Simulation summary

orthorhombic La7Pt2Ag2 (Imm2, no. 44) was studied in r2SCAN meta-GGA, where its formation energy relative to the convex hull equals 48 meV per atom, its cohesive energy equals 4.62 eV per atom, its Fermi-level density of states equals 0.92 per eV per atom, its Sommerfeld constant without mass enhancement equals 23.8 mJ/(mol K²), its density equals 7.70 g/cm3 and its SOC-corrected formation energy equals -0.554 eV per atom.
rhombohedral Co3C (tricobalt carbide) (R-3c, no. 167) was studied in PBEsol+DMFT, where its Sommerfeld coefficient equals 45.20 mJ/(mol K²).
Ag2GaSnSe4 (I-4) was studied in r2SCAN+rVV10, where its formation energy relative to the convex hull equals 103 meV per atom, its cohesive energy equals 3.29 eV per atom, its Fermi-level density of states equals 0.51 per eV per atom, its Sommerfeld constant without mass enhancement equals 9.60 mJ/(mol K²), its density equals 5.54 g/cm3 and its SOC-corrected formation energy equals -0.329 eV per atom.
Cu2AsTeSe2 (Cmc21) was studied in r2SCAN meta-GGA, where its formation energy relative to the convex hull equals 63 meV per atom, its cohesive energy equals 3.09 eV per atom, its Fermi-level density of states equals 0.55 per eV per atom, its Sommerfeld constant without mass enhancement equals 7.74 mJ/(mol K²), its density equals 5.61 g/cm3 and its SOC-corrected formation energy equals -0.091 eV per atom.
tetragonal TaMo2C2 (P4/mbm, no. 127) was studied in PBEsol+DMFT, where its Sommerfeld coefficient equals 6.500 mJ/(mol K²).
Within r2SCAN meta-GGA, monoclinic Hf3CoTe (P21/m, no. 11) is found to have a formation energy relative to the convex hull of 110 meV per atom, a cohesive energy of 5.62 eV per atom, a Fermi-level density of states of 0.77 per eV per atom, a Sommerfeld constant without mass enhancement of 9.05 mJ/(mol K²), a density of 11.87 g/cm3 and a SOC-corrected formation energy of -0.403 eV per atom.
Within r2SCAN meta-GGA, monoclinic Na2Zn(PO4)(OH) (P21/c, no. 14) is found to have a lattice vibrational entropy at 50 K of 16 J/(mol K), a lattice vibrational entropy at 100 K of 56 J/(mol K), a lattice vibrational entropy at 200 K of 133 J/(mol K), a lattice vibrational entropy at 298 K of 194 J/(mol K), a lattice vibrational entropy at 600 K of 329 J/(mol K) and a lattice vibrational entropy at 1000 K of 443 J/(mol K).
tetragonal SiNbC2 (I41/amd, no. 141) was studied in PBEsol+DMFT, where its Sommerfeld coefficient equals 4.640 mJ/(mol K²).
Within r2SCAN+rVV10, rhombohedral K4PtAs2 (R-3m, no. 166) is found to have a molar heat capacity at constant volume at 50 K of 94.5 J/(mol K), a molar heat capacity at constant volume at 100 K of 142.1 J/(mol K), a molar heat capacity at constant volume at 200 K of 164.5 J/(mol K), a molar heat capacity at constant volume at 298 K of 170.1 J/(mol K), a molar heat capacity at constant volume at 600 K of 173.6 J/(mol K) and a molar heat capacity at constant volume at 1000 K of 174.3 J/(mol K).
Within r2SCAN meta-GGA, cubic MoFe4Ir (F-43m, no. 216) is found to have a formation energy relative to the convex hull of 147 meV per atom, a cohesive energy of 5.21 eV per atom, a Fermi-level density of states of 0.76 per eV per atom, a Sommerfeld constant without mass enhancement of 10.80 mJ/(mol K²), a density of 11.28 g/cm3 and a SOC-corrected formation energy of 0.023 eV per atom.
amorphous tantalum silicon oxide (Ta0.95Si0.05O2.475) was studied in r2SCAN+rVV10 (remark: a learned potential made the glass), where its vibrational entropy at 300 K equals 2.44 k_B per atom and its energy of zero-point motion equals 73.0 meV per atom.
cubic HfIr2Zn (Fm-3m, no. 225) was studied in r2SCAN, harmonic, where its ratio of upper to lower edge energy of the lowest-energy phonon gap with the r2SCAN meta-GGA (taken as 1 if gapless) equals 1, its r2SCAN zero-point vibrational energy equals 26.8 meV per atom and its S_vib(298 K, r2SCAN) equals 143.6 J/(mol K).